Computed values

PY<sub>2</sub> in No. 166 by r²SCAN+rVV10 => interband ε2 (3 eV) 7.9, interband ε2 (5 eV) 7.6